DFT results

- Fe2Pd3Ag [P4/mmm]: r²SCAN Fe magnetic moment 3.32 μB
- Sc6MgAl intermetallic [P4/mmm, #123]: r²SCAN Al magnetic moment -0.06 μB
- scandium aluminum arsenide (Sc6AlAs2) [P-62m, #189]: r²SCAN Al magnetic moment -0.06 μB
- CdNiRhF6 [P-31c]: r2SCAN+U Ni magnetic moment 1.75 μB, Rh magnetic moment -0.71 μB
- lithium protactinium bromide (LiPaBr4) [C2/m, #12]: r2SCAN+rVV10 Pa magnetic moment 1.46 μB
- TiNiBe4 intermetallic [F-43m, #216]: r²SCAN Ti magnetic moment 0.84 μB, Ni magnetic moment 0.53 μB, Be magnetic moment 0.06 μB
- cesium plutonium chloride (CsPu2Cl5) [Immm, #71]: r2SCAN+rVV10 Pu magnetic moment 5.38 μB
- TiFe2Pt3 intermetallic [Pmmm, #47]: r²SCAN Ti magnetic moment -0.59 μB, Fe magnetic moment 3.20 μB
- Ni3Rh2Cu intermetallic [Fddd, #70]: r²SCAN Rh magnetic moment 0.74 μB, Cu magnetic moment 0.10 μB
- YMnCl6 [C2]: r2SCAN+U+rVV10 Mn magnetic moment 3.78 μB
- protactinium plutonium oxide (Pa3Pu2O9) [I-4m2, #119]: r2SCAN+U Pu magnetic moment 4.53 μB
- thallium mercury plutonium bromide (TlHg2PuBr8) [P-1, #2]: r2SCAN+rVV10 Pu magnetic moment 4.79 μB